{"formula": "CuAuBrI", "sg": "Pmm2", "xc": "vdW-DF-cx", "unit cell volume (Z = 1) [Å³]": 114.9}
{"formula": "tetragonal Cd4HgSeTe4", "sg": "No. 82", "xc": "Stillinger-Weber (force field)", "conventional cell volume (20 atoms) [Å³]": 651.6}
{"formula": "chalcopyrite CuGaSe2", "xc": "PBEsol+D3(BJ)", "unit-cell volume (16 atoms) [Å³]": 343.8, "volume per atom [Å³]": 21.49}
{"formula": "rhombohedral Fe3MoO6", "sg": "No. 146", "xc": "r²SCAN+U", "unit-cell volume (hexagonal axes, Z = 3) [Å³]": 319.8}
{"formula": "NaSb", "sg": "P4/mmm", "xc": "PBE", "unit-cell volume [Å³]": 52.80, "number of formula units Z": 1, "volume per atom [Å³]": 26.40}
{"formula": "orthorhombic TeO2", "sg": "No. 43", "xc": "HSE06", "volume of the conventional unit cell (24 atoms) [Å³]": 393.4}
{"formula": "tetragonal FeCo2Al4", "sg": "No. 139", "xc": "PBEsol", "unit cell volume (Z = 2) [Å³]": 178.0}
{"formula": "hexagonal PbTe", "sg": "No. 194", "xc": "r2SCAN", "unit cell volume [Å³]": 141.7, "number of atoms in the cell": 4}
{"formula": "rhombohedral Cd4TeSe3", "sg": "No. 160", "xc": "r²SCAN+rVV10", "unit cell volume (hexagonal axes) [Å³]": 716.9, "number of formula units Z": 3, "volume per atom [Å³]": 29.87}
{"formula": "monoclinic Fe3PtPdNi", "sg": "No. 6", "xc": "PET-OMat-S (machine-learned potential)", "volume of the unit cell [Å³]": 78.01, "number of formula units Z": 1}
{"formula": "MgCdHgSe3", "sg": "Imm2", "xc": "PET-MAD-S 1.6 (machine-learned potential)", "volume of the unit cell [Å³]": 339.2, "number of atoms in the cell": 12}
{"formula": "cubic TaOs", "sg": "No. 221", "xc": "r2SCAN", "cell volume [Å³]": 31.84, "number of atoms in the cell": 2}